DFT results

Q: What does r2SCAN with the coupling to phonons give for Sc<sub>2</sub>NbC<sub>2</sub>Se [P-3m1] (spin-orbit: if heavy)?
A: The Sommerfeld constant from r2SCAN with any spin-orbit coupling correction included is 4.36 mJ/(mol K²).